Calculated properties

| crystal | space group | method | DMC cohesive energy density [eV/Å³] |
|---|---|---|---|
| SiPN3 | P21 | derived from r2SCAN and from diffusion Monte Carlo on cohesion (with LDA's fixed nodes) | 0.474 |